Calculated properties

We ran DFT (r2SCAN) on YBO2Se in Cmc2_1 (temp. 300 K) and found that its ρc_v is 1.50 MJ/(m³ K).